DFT results

formula  space group  theory  result
ordered Hf₀.₂₅Zr₀.₇₅O₂  P1  DFT (r2SCAN)  switching barrier upper bound 50.4 meV/atom; polar well depth upper bound 39.2 meV/atom; ideal switching field upper bound 60.7 MV/cm; non-polar reference's energy above the crystal 45.0 meV/atom
Ba₄In₆O₁₃  Iba2  DFT (r2SCAN)  switching barrier upper bound 36.5 meV/atom; polar well depth upper bound -23.9 meV/atom; ideal switching field upper bound 64.2 MV/cm; non-polar reference's energy above the crystal 17.1 meV/atom
Al₇BN₈  Cm  DFT (r2SCAN)  switching barrier upper bound 310 meV/atom; ideal switching field upper bound 156 MV/cm; non-polar reference's energy above the crystal 310 meV/atom
KNaTeO₃·3H₂O  P31c  DFT (r2SCAN)  switching barrier upper bound 470 meV/atom; polar well depth upper bound 114 meV/atom; ideal switching field upper bound 479 MV/cm; non-polar reference's energy above the crystal 114 meV/atom
Ti₃SnO₈  P2  DFT (r2SCAN)  switching barrier upper bound 80.2 meV/atom; polar well depth upper bound 80.2 meV/atom; ideal switching field upper bound 96.3 MV/cm; non-polar reference's energy above the crystal 80.2 meV/atom
MgSc₂VO₆  P1  r2SCAN+U  switching barrier upper bound 131 meV/atom